Computed values

The (10-1) surface of Cs6GaSb3 (space group P21/m) was studied in the study of adsorption in HSE06 (starting from r2SCAN's structures), where its ΔE_ads(CO) at the HSE06 level equals -0.14 eV.